formula & space group & method & share of the density of states projected onto magnetic ions at the poorer gap edge in dynamical mean-field theory (0 if there is no gap or a wide band sets it) [%] \\
\hline
ZrRh$_{3}$Ge$_{2}$ & P6$_{3}$/mmc, hexagonal & PBEsol+DMFT at 600 K with a fixed double counting & 0.00 \\